{"formula": "rhombohedral SnAuCu", "sg": "R-3m", "xc": "PBEsol+D3(BJ)", "remark": "doubtful: it includes the strain energy of another functional's geometry", "formation energy from the elements [eV/atom]": 0.0}
{"formula": "HfZrO4 (001) [P-1] [baddeleyite (001)]/Sr2Si (001) [Pnma] interface", "xc": "r2SCAN+rVV10", "work per unit area to separate the interface into two free surfaces [J/m²]": 1.23, "minimum atom–atom distance between film and substrate [Å]": 1.86, "interface dipole potential [eV]": 1.35}
{"formula": "trigonal Au3Pd2Ca4", "sg": "P-3m1", "xc": "r2SCAN meta-GGA", "CIELAB lightness L*": 83, "a* (CIELAB colour)": 0.00, "color parameter b*": 14, "C* value in CIELAB color space": 14}
{"formula": "tetragonal Cu2CaSiS4", "sg": "I-42m", "case": "+1.6% axial strain in the [100] direction", "xc": "DFT-LDA", "minimum optical phonon frequency ω_min at the Γ point (imaginary modes negative) [cm^-1]": 54.20}
{"formula": "triclinic C12H12O3SeW", "sg": "P-1", "xc": "r2SCAN+rVV10", "tungsten electric field gradient (V_zz) [×10²¹ V/m²]": -15.8, "quadrupole asymmetry parameter for tungsten": 0.72, "selenium electric field gradient (V_zz) [×10²¹ V/m²]": -50.8, "quadrupole asymmetry parameter for selenium": 0.60}
{"formula": "tetragonal CaSiN2", "sg": "I-42d", "xc": "r2SCAN meta-GGA", "bulk modulus B_0 [GPa]": 150}
{"formula": "Cs3Sr2UTe6", "sg": "C2/m", "xc": "r2SCAN+rVV10 shifted to the HSE06 gap", "static refractive index n(0)": 2.43, "high-frequency dielectric constant": 5.89, "RI at 589 nm": 2.41, "static electronic birefringence": 0.085, "birefringence (λ = 589 nm)": 0.291, "threshold energy for direct absorption of 1 per micrometer [eV]": 1.61}
{"formula": "orthorhombic In2Au5Ba", "sg": "Immm", "xc": "r2SCAN meta-GGA", "σ_abs/V for a small spherical nanoparticle in water at λ = 400–700 nm [μm²/μm³]": 23, "σ_abs/V for a small spherical nanoparticle in water at λ = 700–1350 nm [μm²/μm³]": 4.9}
{"formula": "tetragonal MgCuF4", "sg": "I4/mcm", "xc": "r2SCAN meta-GGA", "effective hole mass parallel to the ab plane [m₀]": 14}
{"formula": "Au (100) [Fm-3m]/MoN (10-10) [P6_3mc] interface", "xc": "r2SCAN+rVV10", "work per unit area to separate the interface into two free surfaces [J/m²]": 2.40, "minimum atom–atom distance between film and substrate [Å]": 2.17}
{"formula": "tetragonal Fr3TeF8", "sg": "I-42m", "xc": "HSE06 hybrid DFT", "calculated energy band gap [eV]": 1.4}
{"formula": "MgNb2O6 (100) [Pbcn]/SnNb2O6 (100) [C2/c] interface", "xc": "r2SCAN+rVV10", "work per unit area to separate the interface into two free surfaces [J/m²]": 1.79, "minimum atom–atom distance between film and substrate [Å]": 1.99, "interface dipole potential [eV]": -1.58}
{"formula": "orthorhombic GaCa4Si3", "sg": "Pmm2", "xc": "r2SCAN meta-GGA", "unscreened Drude ħω_p [eV]": 2.44, "minimum unscreened plasma energy over polarizations [eV]": 0.62, "lowest plasmon excitation energy [eV]": 13.26, "solar absorptance at zero transmittance [%]": 59, "T_lum (film thickness 10 nm) [%]": 34, "spectral width of the hyperbolic regime [eV]": 0.40}
{"formula": "rhombohedral PuO", "sg": "R-3m", "case": "neutral vacant plutonium site (Va_Pu), 28-site supercell, μ_Pu at the Pu-rich limit", "xc": "DFT (PBEsol)", "E_f [eV]": 2.5}
{"formula": "amorphous Al0.7Si0.3ON0.43/GaN stack", "xc": "r2SCAN with hybrid band edges", "remark": "a learned potential made the glass; this method failed a lab check: barrier for electrons", "conduction band offset (Al0.7Si0.3ON0.43 relative to GaN) [eV]": 2.78}
{"formula": "cubic AgSbF6", "sg": "Fm-3m", "xc": "HSE06+BSE", "E_b^exc of the direct-exciton ground state [eV]": 1.400}
{"formula": "tetragonal GaZn2NaTe4", "sg": "I-4", "xc": "HSE06 hybrid DFT", "calculated minimum direct band gap [eV]": 1.49}
{"formula": "tetragonal LiLaOSe", "sg": "P4/nmm", "xc": "r2SCAN+D3(BJ)", "minimum optical phonon frequency ω_min at the Γ point (imaginary modes negative) [cm^-1]": 74.49, "direction-averaged optical dielectric constant": 5.120, "static refractive index n(0) averaged over directions": 2.263, "optical birefringence (extraordinary minus ordinary)": -0.073}
{"formula": "amorphous La91Hf9 oxynitride with 5% N", "xc": "r2SCAN with HSE06's shift", "remark": "a learned potential made the glass", "calculated Tauc gap [eV]": 3.81, "refractive index at a wavelength of 633 nm": 2.117}
{"formula": "triclinic MnV3P6O24", "sg": "P1", "xc": "r2SCAN+U", "44 component of the elastic stiffness tensor in Voigt notation [GPa]": 50.5, "55 component of the elastic stiffness tensor in Voigt notation [GPa]": 49.3, "66 component of the elastic stiffness tensor in Voigt notation [GPa]": 64.0, "14 component of the elastic stiffness tensor in Voigt notation [GPa]": -10.0, "15 component of the elastic stiffness tensor in Voigt notation [GPa]": 6.7, "16 component of the elastic stiffness tensor in Voigt notation [GPa]": 2.2}
{"formula": "orthorhombic GaPdNi", "sg": "Pnma", "xc": "r2SCAN meta-GGA", "magnitude of the Pd quadrupole coupling constant [MHz]": 65.8, "highest ν_NQR(Pd) [MHz]": 18.5, "gallium electric field gradient (V_zz) [×10²¹ V/m²]": 4.41, "quadrupole asymmetry parameter for gallium": 0.03, "magnitude of the Ga quadrupole coupling constant [MHz]": 18.2, "highest ν_NQR(Ga) [MHz]": 9.12}
{"formula": "tetragonal Ru4FeMnZr2", "sg": "I4/mmm", "xc": "r2SCAN meta-GGA", "formation energy from the elements [eV/atom]": -0.3}
{"formula": "monoclinic ZrMgSe3", "sg": "P2_1/m", "xc": "r2SCAN+rVV10", "density ρ [g/cm³]": 4.96, "E_compound − E_competing phases [meV/atom]": 15, "cohesive energy E_c [eV/atom]": 4.70}
{"formula": "tetragonal RuCaSi", "sg": "P4/nmm", "xc": "r2SCAN meta-GGA", "magnitude of the Ru quadrupole coupling constant [MHz]": 110, "highest ν_NQR(Ru) [MHz]": 33.0, "silicon electric field gradient (V_zz) [×10²¹ V/m²]": 1.15, "quadrupole asymmetry parameter for silicon": 0.00}